Simulation summary

1. KSrCrCl6 [P-31c]: r²SCAN+U+rVV10 effective density of valence states at 300 K 8.2e+20 per cm³, distance to the next valence band of its spin 0.00 eV, distance to the valence top of the other spin 0.19 eV
2. monoclinic CsBePuSe3 [No. 11]: r²SCAN+rVV10 effective density of valence states at 300 K 2.6e+20 per cm³, distance to the next valence band of its spin 0.00 eV, distance to the valence top of the other spin 1.27 eV